Calculated properties

We ran DFT (r2SCAN) on VRu2Zn [P4/mmm] (-1.5% uniaxial strain along [110]) and found that its average lateral strain is 0.519 %. We ran DFT (r2SCAN) on LaNbO₄ (lanthanum niobate) [I4₁/a] (+3% [001] uniaxial strain) and found that its average lateral strain is -0.678 %.